DFT results

We ran r²SCAN+rVV10 on Zn3SbI2Cl (space group Pm) and found that its net moment is 0.00 μB per atom.
When AlCrV<sub>4</sub> (space group C2/m) is calculated with r2SCAN meta-GGA, the net moment is 0.00 μB per atom.
When Cr<sub>2</sub>GeSn (space group P2<sub>1</sub>/m) is calculated with r2SCAN meta-GGA, the net moment is 0.00 μB per atom.
We ran DFT (PBEsol) on C<sub>4</sub>TaTi<sub>2</sub>V<sub>3</sub> (space group P-3m1) (pressure: 16 GPa) and found that its net moment is 0.14 μB per atom.